SrMg2(PO4)2 (#147)
functional: r2SCAN
constant-volume temperature coefficient of the bandgap at room temperature: -1.81 meV/K
fixed-lattice el-ph contribution to ΔEg(ZPR): -852 meV
phonon-induced band gap shift at room temperature (fixed lattice, including zero-point motion): -1213 meV